We ran DFT (r2SCAN) on monoclinic TaAlSrO5 in C2/c and found that its volume is 13.3 Å³ per atom.